First-principles data

According to DFT-r2SCAN, Ga3Ir2RhZr3 (P-62m, No. 189) has an E_f of -0.9 eV/atom.
According to DFT-r2SCAN, IrMgNbRh (F-43m, No. 216) has a reflectance dip wavelength of 560 nm and a dip reflectivity R_dip of 44 %.
According to DFT-r2SCAN, a (101)-oriented Ge3O2Sc4Y2 surface (I4/mmm, No. 139) (top layer ScO, then Y) has an isotropic part of the surface stress tensor (positive for tension) of 1.7 N/m.
According to DFT-r2SCAN, HoPt3 (Pm-3m) has a modulus of rigidity of 81 GPa and an E-modulus of 213 GPa.